Calculated properties

CoPtNi2Si2 (P4mm) by PBEsol → conventional cell volume 70.73 Å³, number of atoms in the cell 6, volume per atom 11.79 Å³
ScGeS (P4/nmm) by r²SCAN → unit-cell volume (6 atoms) 109.0 Å³, volume per atom 18.17 Å³
MnAs2O4 (P42/mbc) by PBEsol (remark: not the ground state) → cell volume V 421.2 Å³, number of atoms in the cell 28
LiGaO2 (lithium gallate) (P63/mmc) by PET-MAD-S 1.6 (machine-learned potential) → cell volume V (Z = 2) 85.89 Å³
beta-NiZn (Pm-3m) by r²SCAN → cell volume V (2 atoms) 23.14 Å³
EuSi2O5 (C2/c) by PBE → unit-cell volume 351.7 Å³, number of formula units Z 4, volume per atom 10.99 Å³
HfRhCu4 (F-43m) by r²SCAN → conventional cell volume 314.2 Å³, number of formula units Z 4, volume per atom 13.09 Å³
InBi (indium bismuthide) (P4/nmm) by PBEsol (remark: doubtful: it relaxed to a cell whose proportions differ from the given one's by over 8%) → unit-cell volume (4 atoms) 116.6 Å³, volume per atom 29.15 Å³
K2Zn(CO3)2 (R-3m) by r2SCAN+rVV10 → unit cell volume (hexagonal axes) 387.8 Å³, number of atoms in the cell 33, volume per atom 11.75 Å³
Ba3SrTaNbO9 (P3m1) by AM05 → volume of the conventional unit cell (Z = 1) 234.2 Å³
Bi3SbO2Se4 (Cm) by MACE-MPA-0+D3(BJ) (machine-learned potential) → unit cell volume (20 atoms) 483.9 Å³, volume per atom 24.20 Å³
YSn3Sb4 (Pm-3m) by LDA → unit cell volume (Z = 1) 225.0 Å³, volume per atom 28.13 Å³
HfZr5N6 (P4/mmm) by r²SCAN → unit-cell volume 143.8 Å³, number of formula units Z 1
ScAl2 (P6/mmm) by r²SCAN → conventional cell volume 54.79 Å³, number of atoms in the cell 3
La2Co3IrP4 (P-4m2) by r²SCAN → cell volume 155.2 Å³, number of atoms in the cell 10
ZnHgSTe (P3m1) by PET-OMat-S (machine-learned potential) → volume of the conventional unit cell (4 atoms) 112.8 Å³, volume per atom 28.20 Å³
Ba2Y2TeSe3H2 (Fmmm) by r²SCAN → unit-cell volume (40 atoms) 1111 Å³, volume per atom 27.78 Å³
zincblende indium antimonide by r²SCAN → unit-cell volume (Z = 4) 281.7 Å³, volume per atom 35.22 Å³
HfGeO4 (I41/a) by LAK → unit-cell volume (Z = 4) 253.4 Å³
SnGeSi4 (P-1) by PET-OMAD-S (machine-learned potential) → unit cell volume 269.5 Å³, number of formula units Z 2
Sr2PdO3 (Immm) by PBEsol → volume of the unit cell 177.7 Å³, number of atoms in the cell 12, volume per atom 14.81 Å³
HfSn3S6Se2 (R-3m) by PBEsol → unit cell volume (hexagonal axes, Z = 3) 860.2 Å³
Co2NiAl (I-4m2) by PBEsol → cell volume (8 atoms) 87.36 Å³, volume per atom 10.92 Å³
LiMgVO4 (I212121) by r²SCAN → unit cell volume (Z = 4) 333.8 Å³
GeSn9 (R3m) by r²SCAN → volume of the conventional unit cell (hexagonal axes) 1023 Å³, number of formula units Z 3
W2Mo2SiGe7 (I4mm) by PBEsol → volume of the unit cell 352.3 Å³, number of atoms in the cell 24
CaBiO2Br (P21/m) by r2SCAN+rVV10 → cell volume 206.9 Å³, number of formula units Z 2
HfZrS4 (P2/m) by PBE+D3(BJ) → volume of the unit cell 129.9 Å³, number of atoms in the cell 6
BeCdHgSe3 (P3m1) by LDA → volume of the unit cell (6 atoms) 142.2 Å³, volume per atom 23.69 Å³
GeSSe (P21/c) by r2SCAN+D3(BJ) → unit cell volume (12 atoms) 308.5 Å³
Y2CoO4 (I4/mmm) by PBE → cell volume 166.7 Å³, number of atoms in the cell 14
InAlSi2 (P4/mmm) by r2SCAN-L → unit cell volume 76.13 Å³, number of formula units Z 1, volume per atom 19.03 Å³